DFT results

LDA predicts that Ba2ScO4 in I4/mmm has a volume of the unit cell (14 atoms) of 218.5 Å³. r2SCAN gives orthorhombic ScHf4N5 in Immm, no. 71 a volume of the unit cell (Z = 2) of 230.4 Å³ and a volume per atom of 11.52 Å³. r2SCAN+rVV10 predicts that BaZnOTe in P63mc has a volume of the unit cell (Z = 2) of 203.4 Å³ and a volume per atom of 25.43 Å³. r2SCAN predicts that rhombohedral PdScO2 in R-3m, no. 166 has a volume of the unit cell (hexagonal axes, Z = 3) of 156.7 Å³.